Computed values

With HSE, we obtain for a C-for-As substitution (C_As) in monoclinic Ga2InAs3 in Cc, monoclinic (crystallographic site 4a located at 0.36, 0.41, 0.11) a trap level E_t − E_v (0/−) of 0.02 eV and a trap depth E_c − E_t (0/−) of 0.99 eV.
With r2SCAN with HSE06 band edges, we obtain for a N-for-Te substitution (N_Te) in monoclinic HgCu2SiTeS3 in Cm, monoclinic a trap level E_t − E_v (0/−) of 0.05 eV and a trap depth E_c − E_t (0/−) of 1.16 eV.
With HSE, we obtain for N on Se's site in 2H-WSe2 in P63/mmc a trap level E_t − E_v (0/−) of 0.35 eV and a trap depth E_c − E_t (0/−) of 1.09 eV.
With r²SCAN, we obtain for Y on Hf's site next to a vacancy of O in monoclinic HfO2 in P21/c a trap level E_t − E_v (+/0) of 3.08 eV, a trap level E_t − E_v (0/−) of 3.77 eV and a trap level E_t − E_v (−/2−) of 4.72 eV.